Simulation summary

Crystal  Space group  Functional  Remark  Result
Pt4Cu3AgBi8  P-3m1, no. 164  SOGGA  -  unit cell volume (16 atoms) 352.4 Å³
CaCm2Te4  P2/m, no. 10  r²SCAN+rVV10  -  unit cell volume (7 atoms) 247.2 Å³; volume per atom 35.32 Å³
Ti2PtSiGe  Pmc21, no. 26  r²SCAN+SOC  -  unit cell volume (10 atoms) 151.9 Å³
V2Se3  R-3c  PBEsol  not the ground state; doubtful  unit cell volume (hexagonal axes) 526.7 Å³; number of atoms in the cell 30; volume per atom 17.56 Å³
Rb4BaCaH8  Pmna, no. 53  r2SCAN  -  unit cell volume 675.6 Å³; number of formula units Z 2
GeTeSe  P3m1  vdW-DF3-opt2  -  unit cell volume 72.79 Å³; number of atoms in the cell 3; volume per atom 24.26 Å³
TaNbCo6Al4  I4/mmm, no. 139  HSEsol  -  unit cell volume 280.8 Å³; number of formula units Z 2; volume per atom 11.70 Å³
C20H2O10N20Se18  P-1  r²SCAN+D4  -  unit cell volume (70 atoms) 1144 Å³